{"compound": "Au3 Cu4 O12 Y1", "space_group": "Im-3", "method": "HSE06", "size of the largest magnetic moment inside any copper atomic sphere [μ_B]": 1.03}
{"compound": "C2H18CdN2O12S2", "space_group": "P-1", "method": "r²SCAN+rVV10", "V_zz at the N nucleus [×10²¹ V/m²]": 2.70, "asymmetry parameter of the electric field gradient at N": 0.34, "absolute value of the nuclear quadrupole coupling constant of nitrogen [MHz]": 1.33, "highest pure quadrupole resonance frequency of nitrogen [MHz]": 1.11, "V_zz at the Cd nucleus [×10²¹ V/m²]": 3.35, "asymmetry parameter of the electric field gradient at Cd": 0.95}
{"compound": "As3 O6 Tl1 Zn1", "space_group": "R3", "method": "PBEsol", "stiffness matrix element C33 [GPa]": 46.28, "stiffness matrix element C44 [GPa]": 9.46, "Poisson's ratio (Voigt–Reuss–Hill average)": 0.354, "longitudinal wave velocity of the polycrystalline aggregate [km s⁻¹]": 2.598, "polycrystalline transverse sound velocity [km s⁻¹]": 1.235, "θ_D from the mean sound velocity [K]": 159.7}
{"compound": "La3 Lu1 O9 Y2", "space_group": "P3m1", "method": "PBEsol", "formation enthalpy [eV atom⁻¹]": -3.53}